Calculated properties

Ba2 La1 O6 Ta1 (Pmm2) by PBEsol => unit cell volume 177.1 Å³, number of formula units Z 1
Ge2 Pt1 Se1 Te2 (Imm2) by PET-OMat-S (machine-learned potential) => unit-cell volume 313.4 Å³, number of atoms in the cell 12, volume per atom 26.12 Å³